Calculated properties

compound; symmetry; system; functional; remark; result
trigonal In2Al2AsBi3; P3m1, No. 156; -; GGA-PBEsol; without LO-TO splitting; maximum zone-center phonon frequency (no LO-TO splitting) 328 cm⁻¹
FrCe2CuSe4; Cmcm; -; r2SCAN+rVV10; One compound that might be among its lowest competing phases, FrCe2Cu3Se5 (structure by analogy, space group Cm, with 22 atoms in its primitive cell), went uncalculated, so the energy above the hull may be too low; ΔE_hull 0.0 meV/atom
orthorhombic ZrPdAl; Cmcm, No. 63; -; r²SCAN; -; "n(Zr 4d) per atom summed over filled states 2.9; band center ε_4d − E_F of occupied Zr states -2.19 eV; n(Pd 4d) per atom summed over filled states 9.2; band center ε_4d − E_F of occupied Pd states -4.19 eV; n(Al 3p) per atom summed over filled states 2.4; band center ε_3p − E_F of occupied Al states -3.14 eV"
a-Ge15Te46Se39; -; -; r2SCAN+rVV10; a learned potential made the glass; ρ 4.97 g/cm³
(Ni0.75Fe0.25)2B; I4/mcm, No. 140; random solid solution; r²SCAN; -; "mean absolute spin magnetic moment within Fe atomic spheres 2.49 μ_B; mean absolute spin magnetic moment within Ni atomic spheres 0.20 μ_B"
tetragonal BaIr2Sn2; I4/mmm, No. 139; -; r²SCAN; -; density of electronic states at ε_F 0.27 per eV per atom
triclinic Ga3P3N8; P-1, No. 2; -; r²SCAN; -; "mass density 4.46 g/cm³; cohesion energy 4.63 eV per atom"
tetragonal MgPt2Al; P4/mmm, No. 123; -; DFT-LDA; doubtful; average electron speed at the Fermi level 9.829 10⁵ m/s